## La2NI3 [C2/m]
HSE06 hybrid DFT results
calculated least direct gap: 2.40 eV
calculated band gap with spin-orbit coupling: 2.10 eV
calculated least direct gap with spin-orbit coupling: 2.15 eV

## Ba3DyInS6 [R-3c]
r2SCAN+rVV10 results
remark: 4f levels left out
calculated least direct gap: 3.04 eV

## C13H13F2NO5 [P-1]
HSE06 hybrid DFT results
calculated least direct gap: 3.33 eV
calculated band gap with spin-orbit coupling: 3.23 eV

## Na2CdTe2 [Ibam]
HSE06 hybrid DFT results
calculated least direct gap: 2.23 eV

## ScZr2TaO8 [P-1]
HSE06 hybrid DFT results
calculated least direct gap: 5.04 eV

## KSc(SeO4)2 [C2/m]
HSE06 hybrid DFT results
calculated least direct gap: 5.79 eV
calculated band gap with spin-orbit coupling: 5.79 eV

## LiZnGaF6 [P42nm]
HSE06 hybrid DFT results
calculated least direct gap: 7.70 eV
calculated band gap with spin-orbit coupling: 7.47 eV

## MgPtCl6 [C2/m]
HSE06 hybrid DFT results
calculated least direct gap: 2.54 eV
calculated band gap with spin-orbit coupling: 2.55 eV
calculated least direct gap with spin-orbit coupling: 2.60 eV

## Li3Zn3Ti6O16 [P21]
HSE06 hybrid DFT results
calculated least direct gap: 1.60 eV
density: 4.28 g/cm³
energy above competing phases: 8 meV/atom

## NaCu2H3S2O10 [C2/m]
HSE06 hybrid DFT results
calculated least direct gap: 4.26 eV

## AgSnTeO6 [C2/c]
HSE06 hybrid DFT results
calculated least direct gap: 1.98 eV
calculated band gap with spin-orbit coupling: 1.88 eV

## RbIn5S8 [C2/m]
HSE06 hybrid DFT results
calculated least direct gap: 2.45 eV
calculated band gap with spin-orbit coupling: 2.33 eV

## Rb2CaSi4O10 [P-1]
HSE06 hybrid DFT results
calculated least direct gap: 6.10 eV
calculated band gap with spin-orbit coupling: 6.04 eV

## Na2PbUSe4 [P2/m]
HSE06 hybrid DFT results
calculated least direct gap: 2.00 eV

## Sr2MnInS5 [Cmc21]
HSE06 hybrid DFT results
calculated least direct gap: 0.62 eV

## ScSbPo3 [R3m]
HSE06+D3 results
calculated least direct gap: 0.30 eV
density: 8.50 g/cm³
energy above competing phases: 12 meV/atom

## ReNBr2 [Imm2]
HSE06 hybrid DFT results
calculated least direct gap: 2.20 eV

## SrC2 [C2/m]
HSE06 hybrid DFT results
calculated least direct gap: 3.99 eV
calculated band gap with spin-orbit coupling: 3.71 eV

## K2CaSi4 [Pmmn]
HSE06 hybrid DFT results
calculated least direct gap: 2.22 eV
density: 1.89 g/cm³
energy above competing phases: 77 meV/atom

## Na2H2P2O6·6H2O [C2/c]
HSE06 hybrid DFT results
calculated least direct gap: 6.84 eV
calculated band gap with spin-orbit coupling: 6.83 eV

## C10H7BF2 [P21/c]
HSE06 hybrid DFT results
calculated least direct gap: 3.29 eV
calculated band gap with spin-orbit coupling: 3.29 eV

## PbSeO3 [P21/m]
HSE06 hybrid DFT results
calculated least direct gap: 4.12 eV
calculated band gap with spin-orbit coupling: 3.83 eV
calculated least direct gap with spin-orbit coupling: 3.83 eV
expt.: band gap 3.17 eV

## CsCoInF6 [Imma]
HSE06 hybrid DFT results
calculated least direct gap: 3.72 eV

## Rb2EuMgBi2 [P-4m2]
HSE06 hybrid DFT results
calculated least direct gap: 1.10 eV

## Sr2Ti4O9F2 [C2/m]
r2SCAN meta-GGA results
calculated least direct gap: 3.19 eV

## C13H14BrNO4 [C2]
HSE06 hybrid DFT results
calculated least direct gap: 3.80 eV
calculated band gap with spin-orbit coupling: 3.77 eV

## Ca5CdO6 [C2/m]
HSE06 hybrid DFT results
calculated least direct gap: 4.90 eV
calculated band gap with spin-orbit coupling: 4.74 eV

## FeMoO4 [I41md]
r2SCAN+U results
calculated least direct gap: 1.32 eV

## CdPuF5 [C2/c]
HSE06 hybrid DFT results
calculated least direct gap: 3.12 eV

## Cs3KBi2O5 [Cm]
HSE06 hybrid DFT results
calculated least direct gap: 3.84 eV
calculated band gap with spin-orbit coupling: 3.69 eV
calculated least direct gap with spin-orbit coupling: 3.73 eV

## B3 BeSe
HSE06+D3 results
calculated least direct gap: 5.76 eV
calculated band gap with spin-orbit coupling: 3.22 eV
density: 4.46 g/cm³
energy above competing phases: -930 meV/atom
expt.: smallest direct gap 5.5 eV (zincblende, direct gap at zone centre), band gap 4.0 eV, density 4.315 g/cm³ (sphalerite)

## CsRb2AlF6 [R-3m]
HSE06 hybrid DFT results
calculated least direct gap: 7.68 eV
calculated band gap with spin-orbit coupling: 7.64 eV